Calculated properties

r²SCAN predicts that SbTe2 (P-3m1) (partner: MgO(001), face: (0 0 1)) (remark: relaxed again to a c axis 7% longer than its try's) has a work of adhesion to MgO(001) (r2SCAN) of 0.11 J/m2 and a r2SCAN interfacial energy with MgO(001) of 1.04 J/m2.